Calculated properties

SrDy2S4 (Pnma) (at a temperature of 300 K) was studied in r2SCAN, where its phonon frequency at 50% of cumulative κ_lat (grain size 100 nm) equals 53 1/cm and its phonon frequency at 90% of cumulative κ_lat (grain size 100 nm) equals 118 1/cm. Within r2SCAN+U, CoCrSbO6 (P4_2nm) (at a temperature of 300 K) is found to have a phonon frequency at 50% of cumulative κ_lat (grain size 100 nm) of 130 1/cm and a phonon frequency at 90% of cumulative κ_lat (grain size 100 nm) of 297 1/cm. Within r2SCAN, Mg3MoN3 (Cmcm) (at a temperature of 600 K) is found to have a phonon frequency at 50% of cumulative κ_lat (grain size 100 nm) of 98 1/cm and a phonon frequency at 90% of cumulative κ_lat (grain size 100 nm) of 321 1/cm. Within r2SCAN+U, rutile CoF2 (at a temperature of 300 K) is found to have a phonon frequency at 50% of cumulative κ_lat (grain size 100 nm) of 107 1/cm and a phonon frequency at 90% of cumulative κ_lat (grain size 100 nm) of 231 1/cm. Sc6SeO12 (R-3) (at 600 K) was studied in r2SCAN, where its phonon frequency at 50% of cumulative κ_lat (grain size 100 nm) equals 99 1/cm and its phonon frequency at 90% of cumulative κ_lat (grain size 100 nm) equals 349 1/cm. Within r2SCAN+U, Co2FeO4 (Imma) (at a temperature of 600 K) is found to have a phonon frequency at 50% of cumulative κ_lat (grain size 100 nm) of 102 1/cm and a phonon frequency at 90% of cumulative κ_lat (grain size 100 nm) of 261 1/cm. Within r2SCAN, AgCrTiS4 (I2_12_12_1) (at a temperature of 300 K) is found to have a phonon frequency at 50% of cumulative κ_lat (grain size 100 nm) of 50 1/cm and a phonon frequency at 90% of cumulative κ_lat (grain size 100 nm) of 169 1/cm. La5InS8 (I-4) (at a temperature of 600 K) was studied in r2SCAN, where its phonon frequency at 50% of cumulative κ_lat (grain size 100 nm) equals 35 1/cm and its phonon frequency at 90% of cumulative κ_lat (grain size 100 nm) equals 120 1/cm. Within r2SCAN+U, FeAl2TeO8 (Cmmm) (at a temperature of 600 K) is found to have a phonon frequency at 50% of cumulative κ_lat (grain size 100 nm) of 166 1/cm and a phonon frequency at 90% of cumulative κ_lat (grain size 100 nm) of 431 1/cm. Cs2Zn3S4 (Ibam) (at 300 K) was studied in r2SCAN+rVV10, where its phonon frequency at 50% of cumulative κ_lat (grain size 100 nm) equals 45 1/cm and its phonon frequency at 90% of cumulative κ_lat (grain size 100 nm) equals 131 1/cm. epsilon-Fe2O3 (at a temperature of 300 K) was studied in r2SCAN+U, where its phonon frequency at 50% of cumulative κ_lat (grain size 100 nm) equals 73 1/cm and its phonon frequency at 90% of cumulative κ_lat (grain size 100 nm) equals 220 1/cm. Within r2SCAN+U, SrLaNiO4 (Cmcm) (at a temperature of 300 K) is found to have a phonon frequency at 50% of cumulative κ_lat (grain size 100 nm) of 116 1/cm and a phonon frequency at 90% of cumulative κ_lat (grain size 100 nm) of 503 1/cm. BaCa5Te6 (C2/m) (at 300 K) was studied in r2SCAN+rVV10, where its phonon frequency at 50% of cumulative κ_lat (grain size 100 nm) equals 51 1/cm and its phonon frequency at 90% of cumulative κ_lat (grain size 100 nm) equals 98 1/cm. Within r2SCAN, SrPtIrO6 (P312) (at a temperature of 300 K) is found to have a phonon frequency at 50% of cumulative κ_lat (grain size 100 nm) of 74 1/cm and a phonon frequency at 90% of cumulative κ_lat (grain size 100 nm) of 193 1/cm. In2TeSe2 (C2/m) (at a temperature of 300 K) was studied in r2SCAN+rVV10, where its phonon frequency at 50% of cumulative κ_lat (grain size 100 nm) equals 41 1/cm and its phonon frequency at 90% of cumulative κ_lat (grain size 100 nm) equals 80 1/cm. Within r2SCAN, Zn2Sn2As3N (C2) (at a temperature of 600 K) is found to have a phonon frequency at 50% of cumulative κ_lat (grain size 100 nm) of 54 1/cm and a phonon frequency at 90% of cumulative κ_lat (grain size 100 nm) of 112 1/cm.